Calculated properties

ZnCdGe2O6 [No. 146]; WC; volume of the unit cell (hexagonal axes): 322.4 Å³; number of formula units Z: 3